{"formula": "YAgS₂", "sg": "C2/m", "xc": "DFT-r2SCAN", "volume of the conventional unit cell (Z = 4) [Å³]": 374.0}
{"formula": "YFeIrO₆", "sg": "P3̄1c", "xc": "r2SCAN+U", "unit cell volume (Z = 2) [Å³]": 207.9}